| Compound | Symmetry | Case | Method | Remark | Result |
|---|---|---|---|---|---|
| NbSnPtS6 | R3 | - | PBEsol+DMFT | - | highest long-lived on-site d-electron moment in the paramagnetic (PM) phase 0.311 μB; maximum short-time (τ = 0) d-shell moment 1.671 μB; mass enhancement m*/m 1.177 |
| Ba3Pb3Ti5GeO18 | Cm | - | r2SCAN | - | enthalpy of formation -2.8 eV/atom |
| Ni12Al3Sn | P4/mmm | - | r²SCAN + SOC | - | spin magnetization μ₀M 0.19 T |
| (131) Ba5CaTe6 surface | C2/m | Te termination above Ba5CaTe4, from the bulk band edges | r²SCAN+rVV10 | - | conduction band minimum below the vacuum level 2.7 eV |
| Sr2AuGa3 | P-6m2 | - | r2SCAN | - | net spin magnetic moment including spin–orbit interaction 0.48 μB per formula unit |
| LiTlTcBr6 | P-31c | - | r²SCAN+rVV10 | - | energy above the convex hull 60 meV/atom; crystal binding energy relative to isolated atoms 3.08 eV/atom; ρ 4.74 g/cm³; formation energy with SOC -0.885 eV/atom |
| NaGaCr2O8 | C2/m | hole transport | r²SCAN + SOC | - | maximum power factor divided by relaxation time at room temperature 16 ×10¹⁰ W/(m K² s); maximum power factor divided by relaxation time at 600 K 27 ×10¹⁰ W/(m K² s); maximum power factor divided by relaxation time at 900 K 33 ×10¹⁰ W/(m K² s) |
| Na2NiCoO4 | C2/c | - | r2SCAN | - | average volume per atom 9 Å³ per atom |
| Ba2NiP2 | C2/m | - | r²SCAN+rVV10 | - | bulk elastic modulus 57 GPa |
| Ca3Ga2Si2 | C2/m | - | r2SCAN | - | N_3d(E_F) of Ca in states/(eV·Ca atom) 0.30; N_4s(E_F) of Ga in states/(eV·Ga atom) 0.019; N_4p(E_F) of Ga in states/(eV·Ga atom) 0.36; N_3p(E_F) of Si in states/(eV·Si atom) 0.25 |
| (110) AgAlSi2As2P2 surface | P-4 | - | r2SCAN | - | surface formation energy 0.9 J/m^2 |
| LuOs3B2 | P6/mmm | - | r2SCAN | - | enthalpy of formation -0.4 eV/atom |
| Cu8AgAl4 | Pmm2 | - | r2SCAN | - | (ρλ)_max (worst transport axis) 25.2 ×10⁻¹⁶ Ω m² |
| Mg4HgS5 | I-4 | - | r²SCAN+rVV10 | - | enthalpy of formation -1.4 eV/atom |
| AlZrIn6 | P4/mmm | - | PBEsol | - | lowest q = 0 optical phonon frequency ν_opt (minus sign if imaginary) 54.28 cm⁻¹; ρ_ph(300 K) in the ab plane 39.26 micro-ohm cm; phonon-limited resistivity along the c axis at room temperature 18.06 micro-ohm cm; λ_e-ph 0.503; electron mean free path (EMFP) at room temperature 7.408 nm |
| CoGeOS | P21/m | - | r²SCAN+rVV10 | has imaginary modes; without LO-TO splitting | highest-frequency Γ mode without LO–TO splitting 610 cm⁻¹ |
| MgHf4TiNi6 | Imm2 | -0.5% biaxial strain in the (001) plane | PBEsol | - | mean density of states in a window of roughly ±0.4 eV centred on E_F 0.790 states/eV per atom; strain-induced change in total energy 0.536 meV/atom; average in-plane stress (σ_xx + σ_yy)/2 (tensile > 0) -1.015 GPa |
| Pd3Se | Cmcm | Vac_Se^0 | r2SCAN | - | change in net magnetic moment per vacancy 0.00 μB |
| BaSr2In6O12 | P-6 | - | r2SCAN | - | m_e* 0.27 mₑ |
| Cu2SnS3 | Imm2 | - | r2SCAN | - | interband imaginary permittivity ε″ at 3 eV 5.0; interband imaginary permittivity ε″ at 5 eV 7.8 |
| Ca2Pd2Si | Immm | - | PBEsol | without LO-TO splitting | highest-frequency Γ mode without LO–TO splitting 331 cm⁻¹ |
| SnSiSe4 | P-42c | - | r²SCAN + SOC | The undoped crystal's own electrons and holes change the coefficient by 10 μV/K or more up to 10¹⁸ per cm³ at 600 K and up to 10¹⁹ at 900 K, and the second set's often at heavier doping and lower temperature too. Those values, of which some even have their sign reversed, hang on the gap, and on giving electrons and holes the same relaxation time. r2SCAN usually makes a gap too narrow. HSE06 gives these bands a gap of 1.22 eV | undoped a-axis Seebeck coefficient at 600 K -516 μV/K; undoped a-axis Seebeck coefficient at 900 K -370 μV/K; Seebeck coefficient S_c of the undoped material at 600 K -482 μV/K; Seebeck coefficient S_c of the undoped material at 900 K -345 μV/K |
| CrSn(BO3)2 | P-1 | - | r²SCAN+U | - | energy above the convex hull 82 meV/atom; ρ 4.74 g/cm³; formation energy with SOC -2.298 eV/atom |
| Cs4Au2BiP | Amm2 | - | PET-OMat-S (machine-learned potential) | - | lowest q = 0 optical phonon frequency ν_opt (minus sign if imaginary) 20.85 cm⁻¹ |
| SnTa2O6 | C2/c | Cl_O, on the 8f position with (x, y, z) = (0.07, 0.08, 0.59) | r²SCAN with HSE06 band edges | - | emission FWHM at room temperature for hole capture in charge state 0 0.61 eV |
| LuMn2Sb2 | P-3m1 | - | PBEsol | - | ⟨d_NN⟩ 2.674 Å; a-axis lattice constant 4.325 Å |
| KMgPuCl6 | P-31c | - | r²SCAN+rVV10 | - | energy above the convex hull 49 meV/atom; crystal binding energy relative to isolated atoms 3.94 eV/atom; ρ 3.30 g/cm³; formation energy with SOC -2.334 eV/atom |
| YAl2Sn | P4/mmm | - | r2SCAN | - | N_4d(E_F) of Y in states/(eV·Y atom) 0.52; N_3p(E_F) of Al in states/(eV·Al atom) 0.32; N_5s(E_F) of Sn in states/(eV·Sn atom) 0.11; N_5p(E_F) of Sn in states/(eV·Sn atom) 0.31 |
| SrRuIrSi2 | I-4m2 | - | PBEsol | - | mean density of states in a window of roughly ±0.2 eV centred on E_F 0.450 states/eV per atom; Hill-averaged shear modulus G_H 80.93 GPa; Young's modulus (Voigt–Reuss–Hill average) 195.4 GPa; elastic constant C11 251.3 GPa; elastic constant C12 97.50 GPa; elastic constant C13 58.84 GPa |
| SnGeSeTe | R3m | Te_Se^0, 28 atoms/cell | HSE06@PBE | - | theoretical largest eigenvalue gap in the neighborhood of the Fermi level 0.654 eV; theoretical electronic gap between occupied and empty levels 0.654 eV |
| SrAg6Ge2 | P4/mmm | - | r2SCAN | - | ħω_p (intraband, unscreened) 5.33 eV; plasmonic figure of merit −ε′/ε″ at 633 nm 0.47; solar energy absorption of an opaque layer 36 %; light transmittance τ_v of a 10 nm layer 29 %; hyperbolic spectral bandwidth Δ(ħω) 0.00 eV; avg. Im ε_inter for λ from 800 to 2500 nm 29 |
| (100) C6H5O4N3 surface | P-1 | - | r²SCAN+rVV10 | - | surface formation energy 0.1 J/m^2 |